{"compound": "MnGaB", "space_group": "Cmmm, orthorhombic", "method": "r²SCAN", "net moment [μB/formula unit]": 0.00}
{"compound": "KSmS2", "space_group": "R-3m, rhombohedral", "method": "SCAN+rVV10", "remark": "other calculations of this phase find no net moment", "magnetic moment [μB per formula unit]": 5.0}
{"compound": "RbZr3C2O2", "space_group": "P63/mmc", "method": "r²SCAN", "net moment [μB/formula unit]": 0.00}
{"compound": "Sc3TaCo4", "space_group": "Pmmm", "method": "r²SCAN", "magnetic moment [μB/formula unit]": 2.26}